DFT results

We ran vdW-DF-C09 on NbRuIrCo (space group Pmmm, orthorhombic) and found that its min. optical phonon freq. at Γ (imag. as negative) is 146.6 1/cm. When Cd2HgSe3 (space group Cc, monoclinic) (-0.75% (001) biaxial strain) is calculated with MACE-MPA-0 (machine-learned potential), the min. optical phonon freq. at Γ (imag. as negative) is 25.10 1/cm. We ran DFT-PBEsol on MoAl2Cu (space group Pmmm, orthorhombic) and found that its min. optical phonon freq. at Γ (imag. as negative) is 123.4 1/cm. When Bi2Sb4O8Te (space group P-1) is calculated with DFT-HSE06, the min. optical phonon freq. at Γ (imag. as negative) is 21.04 1/cm. We ran DFT-PBEsol on BaCuSn3 (space group I4mm) and found that its min. optical phonon freq. at Γ (imag. as negative) is 66.61 1/cm, its ab-plane electron-phonon resistivity at 300 K is 12.30 micro-ohm cm, its c-axis resistivity due to electron-phonon scattering at 300 K is 75.92 micro-ohm cm, its λ_e-ph is 0.306 and its 300 K electron mean free path is 13.17 nm. When NaLiSO4 (space group I-4) is calculated with DFT-r2SCAN, the min. optical phonon freq. at Γ (imag. as negative) is 106.7 1/cm. We ran DFT-r2SCAN on MgAuGa (space group F-43m, cubic) and found that its min. optical phonon freq. at Γ (imag. as negative) is 132.4 1/cm. We ran DFT-HSE06 on Ir2CuZn (space group P4mm, tetragonal) (under uniaxial strain of -1.5% in the [100] direction) and found that its min. optical phonon freq. at Γ (imag. as negative) is 107.2 1/cm. We ran PET-MAD-S 1.6 (machine-learned potential) on potassium hexafluoroantimonate(V) (space group Fm-3m, cubic) and found that its min. optical phonon freq. at Γ (imag. as negative) is 10.82 1/cm. We ran r2SCAN+D3(BJ) on BiSb3Te6 (space group Cm) and found that its min. optical phonon freq. at Γ (imag. as negative) is 37.26 1/cm. When WAu5 (space group Cmmm, orthorhombic) (lattice fixed to that of WIr5) is calculated with DFT-PBEsol, the min. optical phonon freq. at Γ (imag. as negative) is 113.7 1/cm. When Ag3AsSe4 (space group P-43m, cubic) ((111) in-plane biaxial strain of -2.4%, no out-of-plane cell relaxation) is calculated with PET-OMAD-S (machine-learned potential), the min. optical phonon freq. at Γ (imag. as negative) is -26.86 1/cm. We ran rVV10 on MnNiPdSe6 (space group P312, trigonal) (remark: not the ground state) and found that its min. optical phonon freq. at Γ (imag. as negative) is 83.60 1/cm. We ran rVV10 on vanadium(V) oxide (space group P-1, triclinic) and found that its min. optical phonon freq. at Γ (imag. as negative) is 74.17 1/cm. We ran DFT-HSE06 on GeSe2 (space group P41212) and found that its min. optical phonon freq. at Γ (imag. as negative) is 30.65 1/cm. We ran DFT-PBEsol on CsLiGeF6 (space group P312) (-1.5% biaxial strain in the (0001) plane) and found that its min. optical phonon freq. at Γ (imag. as negative) is 50.84 1/cm. We ran DFT-HSE06 on La4Hg3Ga (space group R-3m) and found that its min. optical phonon freq. at Γ (imag. as negative) is 34.79 1/cm. We ran r2SCAN+D3(BJ) on CuAgTe4O10 (space group P-1, triclinic) and found that its min. optical phonon freq. at Γ (imag. as negative) is 56.62 1/cm. When Cu2InAlS4 (space group I-42m, tetragonal) (under uniaxial strain of -4.5% in the [001] direction) is calculated with PET-OMAD-S (machine-learned potential), the min. optical phonon freq. at Γ (imag. as negative) is 67.69 1/cm. We ran DFT-r2SCAN on Rb5NaO2Te (space group P4/mmm, tetragonal) and found that its min. optical phonon freq. at Γ (imag. as negative) is 45.55 1/cm. We ran DFT-HSE06 on Mg2ScGe (space group P4/mmm, tetragonal) and found that its min. optical phonon freq. at Γ (imag. as negative) is 147.8 1/cm. When Ti2W (space group I4/mmm, tetragonal) (-3% (001) biaxial strain) is calculated with HISS, the min. optical phonon freq. at Γ (imag. as negative) is 193.5 1/cm. When TaAgAl (space group Imma, orthorhombic) is calculated with DFT-r2SCAN, the min. optical phonon freq. at Γ (imag. as negative) is 50.85 1/cm. We ran SevenNet-l3i5 (machine-learned potential) on Co2NbSi2 (space group I4/mmm) (+2.4% biaxial strain in the (100) plane, other dimensions held) and found that its min. optical phonon freq. at Γ (imag. as negative) is 133.2 1/cm. We ran DFT-PBEsol on HfSi2O6 (space group Cm, monoclinic) (lattice fixed to that of HfTi2O6) and found that its min. optical phonon freq. at Γ (imag. as negative) is -99.33 1/cm, its average ε_∞ is 4.172 and its polarization-averaged long-wavelength refractive index is 2.043. When BaSr2Sb2 (space group P-3m1, trigonal) is calculated with DFT (LDA), the min. optical phonon freq. at Γ (imag. as negative) is 72.99 1/cm. We ran PET-MAD-S 1.6 (machine-learned potential) on Cd2SnGeP4 (space group I-4, tetragonal) and found that its min. optical phonon freq. at Γ (imag. as negative) is 62.30 1/cm. We ran GFN1-xTB (tight binding) on PbTe2 (space group I4/mcm) (+6.75% shear strain between [110] and [001]) and found that its min. optical phonon freq. at Γ (imag. as negative) is -55.72 1/cm. When LuOH (space group R-3m, rhombohedral) is calculated with GAM, the min. optical phonon freq. at Γ (imag. as negative) is 94.52 1/cm. When CuNCO (space group P21/m, monoclinic) is calculated with rev-vdW-DF2, the min. optical phonon freq. at Γ (imag. as negative) is 63.63 1/cm. When Pt2Pd2In (space group Immm, orthorhombic) is calculated with PET-OMat-S (machine-learned potential), the min. optical phonon freq. at Γ (imag. as negative) is 65.03 1/cm. When reidite (zirconium orthosilicate) (space group I41/a, tetragonal) (+1.6% (001) biaxial strain) is calculated with PET-OMAD-S+D3(BJ) (machine-learned potential), the min. optical phonon freq. at Γ (imag. as negative) is 196.2 1/cm.